Ca54Ti21Zr18Ni7 glass / r²SCAN (remark: a learned potential made the glass; the alloy has partly unmixed) / ρ (Kubo-Greenwood, 300 K): 160 μΩ·cm